monoclinic SrNb2V2O11 [Cm] by r2SCAN+U → formation energy -2.84 eV/atom
alpha-NaFeO2-type SrHfN2 [R-3m] by RPA@r2SCAN (remark: doubtful: it includes the strain energy of another functional's geometry) → formation energy -1.51 eV/atom
tetragonal Y5MgAg4 [P4/mmm] by DFT-r2SCAN → formation energy -0.28 eV/atom
TiCu3 [P63/mmc] by DFT-HSE06 (remark: doubtful: it includes the strain energy of another functional's geometry) → formation energy 0.07 eV/atom
tetragonal Na2Mg2BiP [P4mm] by DFT-r2SCAN → formation energy -0.61 eV/atom
monoclinic Cs3Pr2DyS6 [C2/m] by r2SCAN+rVV10 → formation energy -2.13 eV/atom
tetragonal FeIrPt6 [I4/mmm] by DFT-r2SCAN → formation energy -0.15 eV/atom
triclinic C3H8N10O4 [P-1] by r2SCAN+rVV10 → formation energy -0.07 eV/atom
monoclinic Zr4Ta2SiC4 [C2/m] by SCAN (remark: doubtful: it includes the strain energy of another functional's geometry) → formation energy -0.65 eV/atom
SrCu4P2 [R-3m] by DFT-r2SCAN → formation energy -0.47 eV/atom
Hf2CSe [P63/mmc] by r2SCAN+rVV10 → formation energy -1.35 eV/atom
Rh3Sn [I4/mmm] by DFT-r2SCAN → formation energy -0.29 eV/atom
rhombohedral TlGe52Bi [R3m] by r2SCANh → formation energy 0.04 eV/atom
triclinic Mg3Cr4(PO4)6 [P-1] by r2SCAN+U → formation energy -2.65 eV/atom
RbTlBr4 [I41/a] by r2SCAN+rVV10 → formation energy -1.08 eV/atom
tetragonal SrLa4Mg5 [P4/mmm] by DFT-r2SCAN → formation energy -0.11 eV/atom
tetragonal CaAgCl4 [I41md] by r2SCAN+rVV10 → formation energy -1.65 eV/atom
orthorhombic Ag2V3SeS6 [Amm2] by DFT-r2SCAN → formation energy -0.82 eV/atom
orthorhombic GePSe [Pnna] by HSE06+D3 → formation energy -0.16 eV/atom
trigonal KNaTiF6 [P312] by DFT-PBEsol → formation energy -3.25 eV/atom
cubic YVF6 [Fm-3m] by r2SCAN+U → formation energy -3.79 eV/atom
K3RbAg2Bi2 [Pm] by WC (remark: doubtful: it includes the strain energy of another functional's geometry) → formation energy -0.30 eV/atom
monoclinic YCuSnS3 [P21/m] by PET-OMAD-S (machine-learned potential) → formation energy -1.12 eV/atom
tetragonal Ba2CdWO6 [I4/m] by DFT-HSE06 → formation energy -2.43 eV/atom
rhombohedral LiSc3Br8 [R-3m] by r2SCAN+rVV10 → formation energy -1.84 eV/atom
Au3InSbBi [P21/m] by DFT-PBEsol → formation energy -0.07 eV/atom
tetragonal ordered LaOBr0.25Cl0.75 [P4mm] by DFT-r2SCAN → formation energy -3.45 eV/atom
HfTi2Re [Immm] by DFT-PBEsol → formation energy -0.24 eV/atom
tetragonal Sr2CdGe2OS6 [P-421m] by revPBE → formation energy -1.18 eV/atom
Zn0.743Pb0.257Te [F-43m], disordered solid solution by r2SCAN+rVV10 (remark: The cell didn't keep the structure that is given, since its atoms moved up to 1.6 Å from their sites and it was strained by 7%, so its values are those of a distorted form) → formation energy -0.42 eV/atom
monoclinic Na2Li3TlI6 [C2/m] by r2SCAN+rVV10 → formation energy -1.27 eV/atom
cubic HfTaNbIr [F-43m] by SevenNet-l3i5 (machine-learned potential) → formation energy -0.43 eV/atom